First-principles data

* alpha-quartz silicon dioxide [P3221], Li interstitial neighboring B at the Si position: HSE (remark: shallow levels aren't counted) most positive stable charge state 1 e
* wurtzite zinc(II) oxide [P63mc], N at the O position neighboring Ag at the Zn position: HSE (remark: shallow levels aren't counted) most positive stable charge state 3 e, min. stable charge state -1 e
* ZrSiO4 [I41/amd], P on Si's site next to a vacancy of O: HSE (remark: shallow levels aren't counted) most positive stable charge state 3 e, min. stable charge state -3 e
* silicon-I, substitutional Pt impurity neighboring a substitutional Ge impurity: HSE (remark: shallow levels aren't counted) most positive stable charge state 2 e, min. stable charge state -1 e
* monoclinic hafnium dioxide, Y at the Hf position neighboring Ti at the Hf position: HSE (remark: the host may rearrange around Ti_Hf–Y_Hf(+1); shallow levels aren't counted) most positive stable charge state 1 e
* cubic Y2O3 [Ia-3], F on O's site: HSE (remark: shallow levels aren't counted) most positive stable charge state 1 e, min. stable charge state -1 e
* sinoite (disilicon dinitride oxide), P at the Si position: HSE (remark: shallow levels aren't counted) most positive stable charge state 1 e
* bixbyite indium sesquioxide [Ia-3], H interstitial neighboring an O vacancy defect: HSE (remark: shallow levels aren't counted) most positive stable charge state 3 e
* IGZO [P2/m], In vacancy defect neighboring Si at the Ga position, alloy in an ordered configuration: HSE (remark: Si_Ga–v_In(+2) can rearrange into a lower defect; the host may rearrange around Si_Ga–v_In(+2); a lower state of Si_Ga–v_In(+2) may be missing; Si_Ga–v_In can rearrange into a lower defect; shallow levels aren't counted) most positive stable charge state 2 e
* wurtzite AlN [P63mc], Mn on Al's site: HSE (remark: shallow levels aren't counted) most positive stable charge state 2 e, min. stable charge state -1 e
* 2H-tungsten diselenide, O at the Se position neighboring Cl at the Se position: HSE (remark: shallow levels aren't counted) most positive stable charge state 1 e, min. stable charge state 0 e
* 2H-tungsten disulphide [P63/mmc], S vacancy defect neighboring Mo at the W position: HSE (remark: shallow levels aren't counted) most positive stable charge state 0 e, min. stable charge state -1 e